Computed values

| Crystal | Symmetry | Method | Result |
|---|---|---|---|
| ytterbium copper germanide YbCu2Ge2 | No. 139 | r²SCAN | energy above the convex hull 0.0 meV per atom; cohesive energy of the solid 3.99 eV/atom; total DOS at the Fermi energy 0.48 per eV per atom; band-structure Sommerfeld coefficient γ_band 5.70 mJ/(mol K²); density 8.84 g/cc; E_form (SOC) -0.486 eV/atom |
| Ba-Mg compound Ba6Mg23 | No. 225 | r²SCAN | energy above the convex hull 0.0 meV per atom; cohesive energy of the solid 1.86 eV/atom; total DOS at the Fermi energy 0.63 per eV per atom; band-structure Sommerfeld coefficient γ_band 42.9 mJ/(mol K²); density 2.61 g/cc |
| Mg-Ag-In compound Mg5Ag2In4 | No. 55 | r²SCAN | energy above the convex hull 6 meV per atom; cohesive energy of the solid 2.32 eV/atom; total DOS at the Fermi energy 0.34 per eV per atom; band-structure Sommerfeld coefficient γ_band 8.8 mJ/(mol K²); density 5.66 g/cc |
| Sr-Au-Ga compound Sr3Au8Ga3 | No. 12 | r²SCAN | energy above the convex hull 24 meV per atom; cohesive energy of the solid 3.57 eV/atom; total DOS at the Fermi energy 0.39 per eV per atom; band-structure Sommerfeld coefficient γ_band 12.9 mJ/(mol K²); density 11.22 g/cc; E_form (SOC) -0.626 eV/atom |